IrMgBaO6 (P312) was studied in r2SCAN, where its E_form equals -1.6 eV per atom.
C16H8Cl2Cu2N4O2 (P-1) was studied in r2SCAN+rVV10 shifted to the HSE06 gap, where its direct absorption edge (α = 10 μm⁻¹) equals 1.02 eV.
Within r2SCAN, V2S3 (P21/m) is found to have a cell volume per atom of 17 Å^3/atom.
SnBiSbO6 (P-31c) was studied in r2SCAN, where its electron Fröhlich coupling constant equals 1.97, its electron polaron binding energy Ep equals 109 meV, its polaron effective mass m*p (electron) equals 0.67 m0, its valence-band Fröhlich constant equals 2.34, its polaron binding energy for holes equals 130 meV and its polaron effective mass mp* (holes) equals 1.1 m0.
Within PBEsol+DMFT, CuFe4Sc5 (P4/mmm) is found to have a max. long-lived d moment (PM state) of 0.911 μ_B, a maximum instantaneous local moment of a d shell of 1.905 μ_B and a quasiparticle mass enhancement 1/Z of 1.695.
PtPd4Sr (Cmmm) was studied in r2SCAN, where its N(EF) equals 0.84 per eV per atom.
Within r2SCAN, BaMgPt2O6 (Cmcm) is found to have an E_form of -1.7 eV per atom.
The H interstitial in CdGeAsP (Cc) was studied in HSE06, where its (+/0) charge transition level above the VBM equals 1.03 eV and its (+/0) charge transition level below the CBM equals 0.00 eV.
Within r2SCAN+rVV10, SnCaCs2Cl6 (Fm-3m) is found to have an electron effective mass mn* (density of states) of 1.9 m0, a NC (300 K) of 6.4e+19 per cm³, a splitting between the lowest and second-lowest conduction bands of 0.30 eV, a mh of 1.4 m0, a hole density-of-states effective mass of 3.4 m0 and an effective density of states in the valence band at 300 K of 1.6e+20 per cm³.
NbZr2Ge2 (P4/mbm) was studied in r2SCAN, where its interband part of Im ε(ω) at a photon energy of 0.5 eV equals 44, its interband part of Im ε(ω) at a photon energy of 0.75 eV equals 33, its interband part of Im ε(ω) at a photon energy of 1 eV equals 33, its interband part of Im ε(ω) at a photon energy of 1.25 eV equals 28, its interband part of Im ε(ω) at a photon energy of 1.5 eV equals 22 and its interband part of Im ε(ω) at a photon energy of 2 eV equals 17.
Within r2SCAN, WLiSbO6 (Pbcn) is found to have an electron effective mass mn* (density of states) of 0.87 m0, a NC (300 K) of 2e+19 per cm³, a splitting between the lowest and second-lowest conduction bands of 0.00 eV, a mh of 6.4 m0, a hole density-of-states effective mass of 7.1 m0 and an effective density of states in the valence band at 300 K of 4.7e+20 per cm³.
Zn7Pd2Hf3 (R-3m) was studied in r2SCAN, where its magnetic moment per atom equals 0.2 μB/atom.
Within r2SCAN, Heusler Ru2TaAl (Fm-3m) is found to have an ε′(633 nm) of 25 and an imaginary part of the dielectric constant at a wavelength of 633 nm of 20.
Within r2SCAN, SnZn2Ir4Mg (P4/mmm) is found to have an electric field gradient Vzz at Mg of -0.11 ×10²¹ V/m², an asymmetry parameter of the electric field gradient at Mg of 0.00, a Mg NQCC (absolute value) of 0.539 MHz, a Mg NQR frequency ν_NQR (highest line) of 0.162 MHz, an electric field gradient Vzz at Sn of 1.64 ×10²¹ V/m² and an asymmetry parameter of the electric field gradient at Sn of 0.00.
PbB2O3F2 (P31m) (temp. 300 K) was studied in r2SCAN, where its lattice thermal conductivity κL of an individual 100 nm crystallite along the a axis equals 7.1 W/(m K), its lattice thermal conductivity along the b axis within a single 100 nm grain equals 7.1 W/(m K) and its lattice thermal conductivity κL of an individual 100 nm crystallite along the c axis equals 1.8 W/(m K).
Be4B (P4/nmm) was studied in BEEF-vdW, where its C33 equals 300 GPa, its C44 equals 183 GPa and its C66 equals 108 GPa.
In5PAs3Sb (R3m) was studied in PET-OMat-S+D3(BJ) (machine-learned potential), where its min. optical phonon freq. at Γ (imag. as negative) equals 26.18 cm^-1.
Within HSE06, Ni vacancy in La2MgNiO6 (R-3) (remark: further charges may be stable) is found to have a (2+/0) charge transition level above the VBM of 0.56 eV, a (2+/0) charge transition level below the CBM of 2.11 eV, a (0/2−) charge transition level above the VBM of 1.43 eV, a (0/2−) charge transition level below the CBM of 1.25 eV, a (2−/4−) charge transition level above the VBM of 1.62 eV and a (2−/4−) charge transition level below the CBM of 1.05 eV.
Hg2AuRh3Y2 (P-4m2) was studied in r2SCAN+rVV10, where its mass density equals 12.27 g/cm³, its energy above the convex hull of competing phases equals 46 meV atom⁻¹, its cohesive energy equals 4.49 eV per atom and its DOS at the Fermi level equals 0.33 per eV per atom.
Cs2AsTe3 (P21/c) was studied in r2SCAN+rVV10 shifted to the HSE06 gap, where its refractive index at 589 nm for light polarized almost perpendicular to the bc plane equals 2.82, its n (λ = 589 nm, E at 9° to c) equals 2.53 and its refractive index n along [010] at λ = 589 nm equals 3.49.
Within r2SCAN, hexagonal perovskite Nb4Ba5O15 (temp. 300 K) is found to have a third-order force as a percentage of the second-order force for classical thermal displacements of 15, a percentage contribution of four-phonon processes to the scattering of heat-carrying phonons of 9 and a 100 × κC/(κP + κC) of 20.
Within r2SCAN+rVV10, In3AgAs2S2 (P-4m2) is found to have an ab-plane effective electron mass of 0.043 m0 and an electron m* (∥ c) of 0.068 m0.
TlMoO6P (Fddd) was studied in r2SCAN, where its ⟨q_Bader⟩(Tl) equals 0.89 e, its ⟨q_Bader⟩(Mo) equals 2.83 e, its ⟨q_Bader⟩(P) equals 3.88 e and its ⟨q_Bader⟩(O) equals -1.27 e.
Within HSE06 with spin–orbit coupling, n-type carriers in CuBi5S8 (C2) is found to have a maximum PF/τ at 300 K of 3.3 ×10¹⁰ W/(m K² s), a maximum PF/τ at 600 K of 7.4 ×10¹⁰ W/(m K² s) and a maximum PF/τ at 900 K of 10 ×10¹⁰ W/(m K² s).
Within HSE06 with spin–orbit coupling, holes in the valence band of YP7 (P21/c) is found to have a maximum PF/τ at 300 K of 13 ×10¹⁰ W/(m K² s), a maximum PF/τ at 600 K of 23 ×10¹⁰ W/(m K² s) and a maximum PF/τ at 900 K of 28 ×10¹⁰ W/(m K² s).
IrFe4Nb (F-43m) was studied in r2SCAN, where its relative change in magnetic moment per unit volumetric strain, (dM/M)/(dV/V) equals 1.06 and its modulus of hydrostatic compression equals 197 GPa.
Within r2SCAN, La4Al2O (I4/mmm) (+3.6% shear strain between [110] and [001]) is found to have a D(E) averaged from about 0.2 eV below to about 0.2 eV above EF of 0.700 states/eV per atom, an E(ε) − E(0) of 1.605 meV atom⁻¹ and a τ of 0.479 GPa.
ScPO4(100) covered by Pt(001) was studied in r2SCAN+rVV10 with HSE06 band edges, where its Schottky barrier height for electrons equals 2.94 eV.
ZnAg2Mg3 (P4/mmm) was studied in r2SCAN, where its cell volume per atom equals 18 Å^3/atom.
Within the study of a defect (r2SCAN, against HSE06's band edges), the H interstitial in TiPb3O5 (P21) is found to have a mid-gap defect formation energy in the most favourable chemical-potential limit of 0.62 eV.
Within r2SCAN, Zr6N (P-31m) is found to have a shear modulus of 57 GPa and a Young's modulus of elasticity of 145 GPa.
Si2H2Cl4 (P21/c) was studied in r2SCAN+rVV10, where its computed minimum direct energy gap equals 4.965 eV.